Calculated properties

intermetallic NiAuBi3 [#11] / HSE06 / DOS within ~0.4 eV of E_F 0.353 states/eV per atom
AgCuZrS3 [Cmcm] / r2SCAN / band-gap shift per unit pressure 17.2 meV/GPa / calculated volume deformation potential of the band gap a_V -1.08 eV / calculated V(∂E_g^dir/∂V) -0.67 eV / bulk modulus B 62.6 GPa
CoSc2ZrO6 (cobalt scandium zirconium oxide) [#1] / r2SCAN+U / ρ_calc 4.72 g cm⁻³ / energy relative to competing phases 30 meV per atom
Sc4Pd7Si2 (scandium palladium silicide) [#55] / r2SCAN / Sc 3d partial density of states at the Fermi level per eV per Sc atom 0.59 / Pd 4d partial density of states at the Fermi level per eV per Pd atom 0.16 / Si 3p partial density of states at the Fermi level per eV per Si atom 0.43
2D heterostructure In2Se3-oct/PtO2 / HSE06 with r2SCAN's spin-orbit shift / calculated bandgap of PtO2 3.43 eV / calculated bandgap of In2Se3-oct 1.50 eV
Sc6AgTe2 (scandium silver telluride) [#62] / r2SCAN / N(E_F) 0.83 per eV per atom
MgHfO3 [R3c], (11-20) surface, ending in half a plane of O over O, half a plane of O and Mg2Hf2, from the bulk band edges / r2SCAN / conduction band minimum below the vacuum level 1.61 eV
Ca2Nb2O7 [Cmcm] / r2SCANh (remark: without LO-TO splitting) / highest phonon wavenumber at q = 0 (without LO–TO splitting) 900 cm⁻¹
MgCo2MnO6 (magnesium cobalt manganese oxide) [#146], temperature: 300 / r2SCAN+U / relative weight of four-phonon processes in the scattering of heat-conducting phonons at 300 K (r2SCAN+U Boltzmann transport) 1.9 % / Λ_50 (r2SCAN+U phonon BTE, 300 K) 84.9 nm
La2RuGe (lanthanum ruthenium germanide) [#11] / r2SCAN / ΔE_f -0.58 eV atom⁻¹
LaTiNbO6 (lanthanum titanium niobium oxide) [#33] / r2SCAN / effective hole mass along the crystallographic c axis 2.4 m_0 / a-axis hole effective mass 4.5 m_0 / m*_h,b 8.9 m_0
RbScO2 (rubidium scandium oxide) [#194], at 6 GPa / PET-OMAD-S (machine-learned potential) / lowest optical phonon frequency at Γ (imaginary shown as negative) 77.00 cm⁻¹